LDA (VWN) predicts that FeCoNi (P3m1) (remark: another spin order may be lower) has a magnetic moment of 4.84 μB/formula unit.
r2SCAN+rVV10 predicts that ZnZrTe₃ (Pnma) has a total magnetic moment of 0.00 μB per formula unit.
optB88-vdW predicts that AlCo3 (Pm-3m) has a total spin moment of 3.76 μB per formula unit.
HSEsol gives Fe8Ga2AlZn (P-1) (remark: another spin order may be lower) a total spin moment per formula unit of 20.68 μB.
r²SCAN predicts that Gd2LuGaO6 (Cmc21) has a total spin moment of 0.00 μB/formula unit.
r2SCAN+U gives SrMg30NiO32 (P4/mmm) a total moment μ_tot of 2.00 μB per formula unit.
WC gives Pb₂CoWO₆ (C2/m) (remark: other calculations of this phase find no net moment) a net moment of 3.0 μB/formula unit.
r²SCAN gives TiReF₈ (Cmmm) a net magnetic moment of 0.00 μB per formula unit.
r²SCAN gives SrBiZnVO₆ (Pnma) a total spin moment of 0.00 μB/formula unit.
HSE06 gives ZnSiO3 (R-3c) a total magnetic moment of 0.00 μB/formula unit.
r²SCAN predicts that RuSbAs (P2₁/c) has a total spin moment of 0.00 μB/formula unit.
r²SCAN gives V₆CoPd (Pm3̄) a magnetic moment of 0.71 μB/formula unit.
LDA gives MnFe₃PtCo (Pmm2) (remark: doubtful; another spin order may be lower) a total magnetic moment of 4.11 μB per formula unit.
r²SCAN gives Gd₂FeIr₃Si₄ (P4̄m2) a magnetic moment per formula unit of 0.00 μB.
r²SCAN predicts that antiperovskite La₃InN has a M_tot per f.u. of 0.00 μ_B.
r²SCAN predicts that Ba2Mn3RuAs4 (C2/m) has a magnetic moment of 0.00 μB/formula unit.
r2SCAN+rVV10 predicts that LiVMo₃O₁₂ (R3) has a magnetic moment of 0.00 μB per formula unit.
r2SCAN+U predicts that La3FeO5 (P63mc) has a total moment μ_tot of 0.00 μB per formula unit.
r²SCAN predicts that SnGe₄Si₂ (P1̄) has a net magnetic moment of 0.00 μB/formula unit.
r2SCAN+SOC gives Ag₂Co₂TeO₆ (C2/m) (remark: another spin order may be lower) a magnetic moment of 6.00 μB per formula unit.
PBEsol predicts that ErNbRu2 (Fm-3m) (remark: 4f moments left out) has a total magnetic moment per formula unit of 0.00 μB.
r²SCAN predicts that Fe3CoSi4 (P3) has a magnetic moment of 3.1 μB/formula unit.
r²SCAN gives Tl₂TiF₆ (R3̄m) a magnetic moment of 0.00 μB per formula unit.
HSE06 gives KCuIr₂S₄ (R3m) a total magnetic moment per formula unit of 0.00 μB.
r²SCAN predicts that HfTaC (Pnma) has a net magnetic moment of 0.00 μB per formula unit.
r²SCAN predicts that BaNd₂ZnS₅ (I4/mcm) (remark: 4f moments left out) has a net magnetic moment of 0.00 μB per formula unit.
r²SCAN predicts that UGeH (Cmcm) has a M_tot per f.u. of 2.95 μ_B.
LDA predicts that NiAuBi₂ (P3̄m1) has a total spin moment of 0.00 μB/formula unit.
PBEsol gives Cs₃Na₃Be₃(BO₃)₄ (R3m) a total spin moment per formula unit of 0.00 μB.
r²SCAN gives PuNi4 (C2/m) a magnetic moment of 3.67 μB per formula unit.
HSE06 predicts that MgNb2O6 (P21/c) has a total magnetic moment of 0.00 μB/formula unit.
r2SCAN+rVV10 predicts that WMn2Ga (Fm-3m) has a magnetic moment per formula unit of 5.25 μB.